| formula | symmetry | system | functional | volume [Å³ per atom] |
|---|---|---|---|---|
| AlBa2Mg2 | No. 12 | - | GGA-PBEsol | 33.8 |
| BaNa4P2 | No. 166 | - | r²SCAN | 25.3 |
| Hg3Se2Sn2Te3 | No. 160 | - | r2SCAN+rVV10 | 27.2 |
| Li2EuSi | Pmmn | - | r²SCAN | 21.7 |
| CSiZr3 | No. 221 | - | GGA-PBEsol | 17.4 |
| Pd2Zn3Zr | No. 99 | - | MACE-MPA-0 (machine-learned potential) | 15.9 |
| RhTi2 | No. 139 | -2.4% equibiaxial strain in (001) | r²SCAN | 14.9 |
| NbPd3V2 | No. 123 | - | GGA-PBEsol | 14.3 |
| Mg4CdZnS6 | P2/m | at 8 GPa | HSE | 16.4 |
| NbPd2Pt | No. 123 | - | MS-B86bl | 15.3 |
| Ag3BaMg9 | No. 12 | - | r²SCAN | 22.9 |
| AgPbTeF | P4/nmm | at 6 GPa | rev-vdW-DF2 | 21.2 |